First-principles data

With DFT-r2SCAN, we obtain for Sc6GeS3 [#12] a formation energy per atom of -1.42 eV per atom.
With r²SCAN+rVV10, we obtain for Ba4PBiO [#107] an electron effective mass m* of 0.25 m₀.